W-Rh compound WRh3 (Pmmn) by r2SCAN meta-GGA => absorptive part of the interband relative permittivity at 0.5 eV 90, absorptive part of the interband relative permittivity at 0.75 eV 60, absorptive part of the interband relative permittivity at 1 eV 46, absorptive part of the interband relative permittivity at 1.25 eV 52, absorptive part of the interband relative permittivity at 1.5 eV 43, absorptive part of the interband relative permittivity at 2 eV 41
NaCr3O8 (C2/m) by r2SCAN+U => formation energy -1.92 eV per atom